DFT results

a learned potential, on slabs that it relaxed and DFT didn't gives CuLiCs2TeSe (space group P4/nmm, tetragonal) an area-weighted surface energy of the Wulff shape (MLIP-relaxed slabs, no DFT relaxation) of 0.23 J m-2, a relative area of the predominant {hkl} family on the equilibrium crystal shape (ECS), from MLIP-optimized slabs without DFT reoptimization of 44 %, an equilibrium crystal shape (ECS) flatness (slabs relaxed by ML potential, not DFT) of 1.84, a Wulff shape elongation (MLIP-relaxed slabs, no DFT relaxation) of 1 and a Wulff shape sphericity (MLIP-relaxed slabs, no DFT relaxation) of 0.85.
a learned potential, on slabs that it relaxed and DFT didn't gives Al3NaAs2Te2 (space group P-4m2, tetragonal) (face: (1 1 4)) an area-weighted surface energy of the Wulff shape (MLIP-relaxed slabs, no DFT relaxation) of 0.45 J m-2, a relative area of the predominant {hkl} family on the equilibrium crystal shape (ECS), from MLIP-optimized slabs without DFT reoptimization of 55 %, an equilibrium crystal shape (ECS) flatness (slabs relaxed by ML potential, not DFT) of 2.79, a Wulff shape elongation (MLIP-relaxed slabs, no DFT relaxation) of 1, a Wulff shape sphericity (MLIP-relaxed slabs, no DFT relaxation) of 0.77 and an area fraction of {114} facets in the Wulff shape (MLIP-relaxed slabs, no DFT relaxation) of 13 %.
a learned potential, on slabs that it relaxed and DFT didn't gives RuSb2O6 (space group P42/mnm) (face: (0 0 1)) an area-weighted surface energy of the Wulff shape (MLIP-relaxed slabs, no DFT relaxation) of 1.04 J m-2, a relative area of the predominant {hkl} family on the equilibrium crystal shape (ECS), from MLIP-optimized slabs without DFT reoptimization of 54 %, an equilibrium crystal shape (ECS) flatness (slabs relaxed by ML potential, not DFT) of 1, a Wulff shape elongation (MLIP-relaxed slabs, no DFT relaxation) of 1.26, a Wulff shape sphericity (MLIP-relaxed slabs, no DFT relaxation) of 0.95 and an area fraction of {001} facets in the Wulff shape (MLIP-relaxed slabs, no DFT relaxation) of 1 %.